Computed values

tetragonal As2 La1 Ni2 (P4/nmm) by r2SCAN meta-GGA -> shear modulus 58.1 GPa, Young's modulus 151 GPa, Poisson ratio 0.30, density 7.92 g/cm³, hydrostatic bulk modulus 124 GPa, universal anisotropy index 0.09